Computed values

Compound & Space group & Case & Method & Electronic specific-heat coefficient γ [mJ/(mol K²)] \\
\hline
Ir$_{2}$Co$_{3}$PtAl$_{2}$ & Pmmm, no. 47 & -1% biaxial strain in the (001) plane & PBEsol+DMFT & 53.264 \\